Calculated properties

Formula  Symmetry  Functional  E_inv (r2SCAN, negative for inverted bands) [eV]
La2Ge2Se  R-3m, No. 166  r2SCAN with spin-orbit coupling  -0.66